r2SCAN+rVV10 predicts that monoclinic MnFeTe4 (P2/m) has a computed VBM–CBM gap of 0.00 eV.
r2SCAN+rVV10 gives Na2SrUTe4 (I-4m2) a DOS-weighted average of E − E_VBM over occupied Te 5p states of -1.64 eV.
r2SCAN gives monoclinic La5Ag2 (C2/c) a formation energy from the elements of -0.11 eV/atom.
r2SCAN+rVV10 gives Pm-3m TiRu(110) on Pmn21 Cu2MgSiSe4(010) a smallest cross-interface atomic separation of 2.28 Å and an interfacial dipole of -0.0873 eV.
LDA predicts that the orthorhombic BaCuSn2 (150) surface (Cmcm) has a γ_surf of 0.77 J m⁻².
r2SCAN gives spinel magnesium thioaluminate a Pugh's ratio B/G of 2.20, a longitudinal acoustic velocity of 7.35 km/s, a speed of sound (transverse waves) of 3.91 km/s, an average elastic wave velocity vm of 4.37 km/s, a Debye temperature of 489 K and a minimum lattice contribution to the thermal conductivity of 1.2 W/(m·K).
r2SCAN+U gives monoclinic Ca2CrSbO6 (P21/m) (at 300 K) a size of cubic forces relative to harmonic forces in per cent for classical thermal motion of 15, a 4ph percentage of the scattering rate of heat-carrying modes of 9 and a percentage contribution of tunneling to thermal conductivity of 7.
r2SCAN predicts that tetragonal Ag3Zn2F7 (I4/mmm) has an elastic constant C11 of 130 GPa, an elastic constant C12 of 56.9 GPa, an elastic constant C13 of 68.1 GPa, an elastic constant C33 of 130 GPa, an elastic constant C44 of 8.3 GPa and an elastic constant C66 of 18.7 GPa.